Computed values

Within r2SCAN, A15 Nb3Au is found to have a field gradient Vzz (Nb) of 7.13 ×10²¹ V/m², a field gradient's asymmetry (Nb) of 0.00, a quadrupole coupling size (Nb) of 55.2 MHz, a highest NQR line (Nb) of 9.20 MHz and a field gradient Vzz (Au) of 0.00 ×10²¹ V/m².
triclinic RuIrTe6 (P-1) was studied in r2SCAN+rVV10, where its field gradient Vzz (Ru) equals -1.71 ×10²¹ V/m², its quadrupole coupling size (Ru) equals 19.0 MHz and its highest NQR line (Ru) equals 5.60 MHz.
Within r2SCAN+U, trigonal AcCrOsO6 (P312) is found to have a field gradient Vzz (O) of 4.61 ×10²¹ V/m², a field gradient's asymmetry (O) of 0.56, a quadrupole coupling size (O) of 2.85 MHz and a highest NQR line (O) of 0.811 MHz.
Within r2SCAN, rhombohedral Na3Sc3CrSe8 (R-3m) is found to have a field gradient Vzz (Na) of -0.40 ×10²¹ V/m², a field gradient's asymmetry (Na) of 0.14, a quadrupole coupling size (Na) of 0.997 MHz, a highest NQR line (Na) of 0.500 MHz, a field gradient Vzz (Sc) of 0.61 ×10²¹ V/m² and a field gradient's asymmetry (Sc) of 0.47.
orthorhombic CsLiCeO3 (Cmcm) was studied in r2SCAN, where its field gradient Vzz (Cs) equals 10.1 ×10²¹ V/m², its field gradient's asymmetry (Cs) equals 0.41, its quadrupole coupling size (Cs) equals 0.837 MHz, its highest NQR line (Cs) equals 0.176 MHz, its field gradient Vzz (Li) equals 0.144 ×10²¹ V/m² and its field gradient's asymmetry (Li) equals 0.74.
Within r2SCAN, orthorhombic CrUSe3 (Pnma) is found to have a field gradient Vzz (Cr) of 1.05 ×10²¹ V/m², a field gradient's asymmetry (Cr) of 0.12, a quadrupole coupling size (Cr) of 3.80 MHz and a highest NQR line (Cr) of 1.90 MHz.
monoclinic CmPN3 (P2_1) was studied in r2SCAN, where its field gradient Vzz (P) equals 1.70 ×10²¹ V/m² and its field gradient's asymmetry (P) equals 0.27.
La2OsAgC (P4/mmm) was studied in r2SCAN, where its field gradient Vzz (C) equals -4.29 ×10²¹ V/m² and its field gradient's asymmetry (C) equals 0.00.